Computed values

When Br2 Cd1 Cl2 Na2 [No. 139] is calculated with WC (remark: without LO-TO splitting), the maximum zone-center phonon frequency (no LO-TO splitting) is 273 cm^-1.
When Bi1 Tl4 [No. 166] is calculated with DFT-r2SCAN, the V/N is 30.7 Å^3/atom.